| Crystal | Space group | Theory | Plasma frequency [eV] | Root-mean-square Fermi velocity [×10⁵ m/s] | Resistivity–mean free path product (ρλ) [×10⁻¹⁶ Ω m²] | Minimum plasma frequency [eV] | Drude plasma energy (maximum over directions) [eV] | ρ0λ along the best axis [×10⁻¹⁶ Ω m²] |
|---|---|---|---|---|---|---|---|---|
| intermetallic SrNiSn3 | #65 | r2SCAN meta-GGA | 3.98 | 6.36 | 21.2 | 2.50 | 4.81 | 15.7 |
| intermetallic Ag5Ga4 | #139 | r2SCAN meta-GGA | 7.57 | 11.2 | 10.0 | 7.18 | 8.29 | 8.70 |
| scandium cobalt aluminum silicide Sc3CoAl3Si2 | #189 | r2SCAN meta-GGA | 2.86 | 4.16 | 26.3 | 2.78 | 3.02 | 21.6 |
| BiAlAsO6 | #163 | r2SCAN meta-GGA | 2.72 | 3.75 | 26.7 | 2.45 | 3.18 | 20.8 |
| La2Rh3IrSi4 | P-4m2 | r2SCAN meta-GGA | 4.00 | 4.97 | 17.3 | 3.34 | 5.07 | 11.8 |
| Sr2Ga3Sn | Fmmm | r2SCAN meta-GGA | 2.14 | 4.50 | 53.1 | 1.84 | 2.33 | 46.4 |
| iron arsenide Fe5As | #65 | r2SCAN meta-GGA | 4.85 | 4.11 | 10.6 | 4.42 | 5.21 | 8.68 |
| La5Bi2O12 | C2/m | r2SCAN meta-GGA | 1.28 | 2.95 | 90.1 | 0.46 | 2.08 | 33.9 |